Computed values

| crystal | symmetry | system | theory | result |
|---|---|---|---|---|
| ZnCoSr2N | P4/mmm, tetragonal | (001) slab, a half-occupied layer of CoZn termination above Sr2N | r2SCAN | outer atoms move out from slab middle (Co) -0.14 Å; outer atoms move out from slab middle (Zn) 0.40 Å |
| hexagonal diamond Si | P63/mmc | (0001) surface, ending in Si over Si | r2SCAN | outer atoms move out from slab middle (Si) -0.11 Å |
| Pd2BaSb2 | P4/nmm, tetragonal | (101) slab, PdSb termination above PdSb and 2 Ba | r2SCAN | outer atoms move out from slab middle (Pd) -0.16 Å; outer atoms move out from slab middle (Sb) -0.03 Å |
| Ti | P6/mmm, hexagonal | (10-11) slab, Ti termination above Ti and Ti | r2SCAN | outer atoms move out from slab middle (Ti) 0.00 Å |
| Ir2LaGe2 | P4/nmm, tetragonal | (101) slab, a half-occupied layer of La termination above IrGe | r2SCAN | outer atoms move out from slab middle (La) -0.34 Å |
| Eu2Ge | Pnma, orthorhombic | (001) slab, Eu termination above Ge | r2SCAN | outer atoms move out from slab middle (Eu) -0.11 Å |
| Sn2PtRuNb2 | I-42d, tetragonal | (101) slab, a half-occupied layer of NbSn termination above Pt, NbSn and Ru | r2SCAN | outer atoms move out from slab middle (Nb) -0.23 Å; outer atoms move out from slab middle (Sn) 0.03 Å |
| ordered Hf0.2Zr0.8C | I4/mmm, tetragonal | (110) slab, HfZr4C5 termination above HfZr4C5 | r2SCAN | outer atoms move out from slab middle (Hf) -0.13 Å; outer atoms move out from slab middle (Zr) -0.07 Å; outer atoms move out from slab middle (C) -0.02 Å |
| Al3Ni5 | Cmmm, orthorhombic | (221) slab, NiAl termination above Ni3Al | r2SCAN | outer atoms move out from slab middle (Ni) -0.13 Å; outer atoms move out from slab middle (Al) 0.03 Å |
| Sc4Se3S2 | C2/m | (001) surface, ending in S over Sc | r2SCAN | outer atoms move out from slab middle (S) 0.01 Å |
| CuS2C2N2 | P-1, triclinic | (101) slab, CuS2C2N2 termination above CuS2C2N2 | r2SCAN+rVV10 | outer atoms move out from slab middle (S) 0.03 Å; outer atoms move out from slab middle (C) 0.01 Å; outer atoms move out from slab middle (N) 0.00 Å; outer atoms move out from slab middle (Cu) -0.11 Å |
| GaCr2C | P6_3/mmc, hexagonal | (10-10) slab, Ga (out of Cr2Ga) termination above 2 Cr (out of Cr2Ga) and 2 C | r2SCAN | outer atoms move out from slab middle (Ga) -0.20 Å |